Simulation summary

At the DFT-r2SCAN level, Ti3RuCN [Imm2] shows a unit-cell volume of 150.2 Å³ and a number of atoms in the cell of 12. According to WC, strontium carbonate (SrCO₃) [No. 44] has a unit-cell volume (10 atoms) of 135.5 Å³ and a volume per atom of 13.55 Å³. According to DFT-r2SCAN, Cs3IrO4 [Pnma] has a unit-cell volume (Z = 4) of 771.2 Å³. According to PET-MAD-S 1.6 (machine-learned potential), ZnPbMgS₃ [No. 156] has a unit-cell volume of 119.6 Å³ and a number of atoms in the cell of 6. According to PET-MAD-S 1.6 (machine-learned potential), InAuAgBa₂ [No. 47] has a unit-cell volume (Z = 2) of 313.2 Å³. According to DFT-PBEsol, AlScN₂ [No. 26] has a unit-cell volume of 93.62 Å³ and a number of formula units Z of 2. According to PET-OMAD-S (machine-learned potential), PtSnTe₄ [No. 74] has a unit-cell volume of 701.2 Å³, a number of formula units Z of 4 and a volume per atom of 29.22 Å³. According to rev-vdW-DF2, WNb₂S₂Se₄ [No. 156] has a unit-cell volume (9 atoms) of 190.3 Å³ and a volume per atom of 21.15 Å³. According to DFT-PBE, ordered CoSi₀.₂₅Ge₀.₇₅ [No. 146] has a unit-cell volume (hexagonal axes) of 289.3 Å³ and a number of atoms in the cell of 24. According to SevenNet-0 (machine-learned potential), RuRhAl [Pmmm] has a unit-cell volume of 51.55 Å³, a number of formula units Z of 1 and a volume per atom of 17.18 Å³. At the DFT-PBEsol level, InRh₆Ir [No. 123] shows a unit-cell volume (Z = 1) of 113.9 Å³. At the DFT-r2SCAN level, In₂PtRh₃Sb₂ [No. 10] shows a unit-cell volume of 155.0 Å³ and a number of atoms in the cell of 8.